{"formula": "Al₂MgTe₄", "sg": "I4̄2m, tetragonal", "case": "at 600 K", "xc": "r²SCAN+rVV10", "median speed of the phonons responsible for heat conduction along the easiest heat-flow direction [km s⁻¹]": 1.4, "median τ_ph (heat carriers, highest-κ direction) [ps]": 11}
{"formula": "Y3InN2", "sg": "P63/mmc", "xc": "r²SCAN with the coupling to phonons", "Sommerfeld coefficient γ (r2SCAN, SOC-corrected where applicable) [mJ/(mol K²)]": 7.36}